Formula; Space group; Theory; Remark; Result
SrRh3Ga2; P6/mmm; DFT-PBEsol; -; "conventional cell volume 103.9 Å³; number of formula units Z 1"
Th2ScCPO2; R3m; DFT-r2SCAN; -; "cell volume (hexagonal axes) 367.5 Å³; number of formula units Z 3; volume per atom 17.50 Å³"
trigonal Al2LaGe2; P-3m1, No. 164; DFT-r2SCAN; -; volume of the unit cell (Z = 1) 112.4 Å³
tetragonal Al8CoFeHf2; I4/mmm, No. 139; HISS; -; volume of the conventional unit cell (24 atoms) 367.1 Å³
cubic CaMgSi (calcium magnesium silicide); F-43m, No. 216; TPSS; -; unit cell volume (Z = 4) 306.1 Å³
rhombohedral Al2YbGeTe5; R3m, No. 160; r2SCAN+D4; -; unit cell volume (hexagonal axes, Z = 3) 847.3 Å³
tetragonal AlMg4Ca5; P4/mmm, No. 123; PET-OMAD-S (machine-learned potential); -; "unit-cell volume (Z = 1) 288.8 Å³; volume per atom 28.88 Å³"
cubic GaNiRhSc; F-43m, No. 216; HISS; -; "volume of the unit cell (16 atoms) 226.2 Å³; volume per atom 14.14 Å³"
RuAs; Pnma; DFT-PBE; -; unit cell volume (Z = 4) 123.7 Å³
trigonal CaMg2N2 (calcium magnesium nitride); P-3m1, No. 164; PET-OMat-S (machine-learned potential); -; "unit-cell volume 67.11 Å³; number of formula units Z 1; volume per atom 13.42 Å³"
hexagonal Al9CdFeMo; P-6m2, No. 187; PET-OMat-S (machine-learned potential); -; volume of the conventional unit cell (12 atoms) 202.1 Å³
tetragonal Sn4O5; I4/m, No. 87; DFT (LDA); -; "unit cell volume 281.1 Å³; number of formula units Z 2; volume per atom 15.62 Å³"
MoNi2; P6/mmm; r2SCAN+rVV10; -; "unit-cell volume 35.78 Å³; number of formula units Z 1"
tetragonal Pt5CrNb; I4/mmm, No. 139; DFT-r2SCAN; -; "unit cell volume 853.4 Å³; number of atoms in the cell 56"
tetragonal MnNb4; I4/m, No. 87; BEEF-vdW; -; "unit-cell volume 167.3 Å³; number of atoms in the cell 10"
tetragonal NbZr2; P4/nmm, No. 129; DFT-r2SCAN; -; "unit cell volume (6 atoms) 129.3 Å³; volume per atom 21.55 Å³"
tetragonal USbSe; P4/nmm, No. 129; DFT-r2SCAN; -; "unit cell volume 158.1 Å³; number of atoms in the cell 6"
monoclinic In4NbHf7; Cm, No. 8; DFT-PBEsol; doubtful: it relaxed to a cell whose proportions differ from the given one's by over 8%; "unit cell volume 498.8 Å³; number of formula units Z 2"
orthorhombic Bi2ZnK2; Ibam, No. 72; r2SCAN+rVV10; -; "unit-cell volume 823.6 Å³; number of formula units Z 4; volume per atom 41.18 Å³"
monoclinic Al4InYSc6N12; Cm, No. 8; PET-OMAD-S+D3(BJ) (machine-learned potential); -; "unit cell volume 621.3 Å³; number of atoms in the cell 48; volume per atom 12.94 Å³"
rhombohedral NiCaO2; R-3m, No. 166; r2SCAN+U; -; "volume of the conventional unit cell (hexagonal axes) 133.6 Å³; number of atoms in the cell 12"
BiPTe2Br2; Pm; rVV10; -; unit-cell volume (Z = 1) 193.5 Å³
tetragonal AuNbTi; P4/nmm, No. 129; MACE-MPA-0 (machine-learned potential); -; "unit cell volume 104.7 Å³; number of formula units Z 2"
NaRh6Zn4Sn; I4/mmm; DFT-r2SCAN; -; unit cell volume (24 atoms) 339.8 Å³
hexagonal AlB2 (aluminum diboride); P6/mmm, No. 191; DFT-PBE; -; "cell volume 25.79 Å³; number of atoms in the cell 3; volume per atom 8.597 Å³"
orthorhombic Sb2O5 (antimony pentoxide); Pbam, No. 55; DFT-r2SCAN; -; "unit cell volume 170.4 Å³; number of atoms in the cell 14"
tetragonal Ag2BaSiSe4; I-42m, No. 121; r2SCAN+D3(BJ); -; "unit cell volume 410.5 Å³; number of atoms in the cell 16"
hexagonal AlTaZr; P63/mmc, No. 194; EAM (force field); -; unit cell volume (6 atoms) 120.8 Å³
tetragonal BiGaSn6; P4/mmm, No. 123; DFT-PBEsol; -; "volume of the unit cell (8 atoms) 208.3 Å³; volume per atom 26.04 Å³"
cubic AuScGe; F-43m, No. 216; DFT-PBEsol; -; "unit cell volume 237.8 Å³; number of atoms in the cell 12; volume per atom 19.82 Å³"
monoclinic SnCr3La; P21/m, No. 11; DFT-r2SCAN; -; conventional cell volume (Z = 12) 1249 Å³
hexagonal BaGe3; P63/mmc, No. 194; DFT-PBEsol; -; "cell volume (8 atoms) 196.7 Å³; volume per atom 24.59 Å³"